Within r²SCAN+U, perovskite FeCaO$_3$ [Pnma] is found to have a N(E$_F$) of 0.12 per eV per atom. Within GW (G0W0 from HSE06), stannite Cu2CdSiTe4 [I-42m] is found to have a theoretical minimum direct band gap of 1.279 eV. Within r²SCAN+rVV10, C$_{10}$H$_{18}$N$_2$O$_6$Zn$_2$ [P2$_1$/c] is found to have a u$_{rms}$(Zn) along a at 298 K of 0.113 Å, a r.m.s. amplitude of vibration of zinc parallel to the b axis at 298 K of 0.114 Å, an rms displacement of Zn along c at 298 K of 0.118 Å, a u$_{rms}$(C) along a at 298 K of 0.121 Å, a r.m.s. amplitude of vibration of carbon parallel to the b axis at 298 K of 0.118 Å and an rms displacement of C along c at 298 K of 0.132 Å. Y3Tl5 [Cmcm] was studied in r2SCAN, where its D(E$_F$) with spin-orbit interaction equals 0.52 per eV per atom.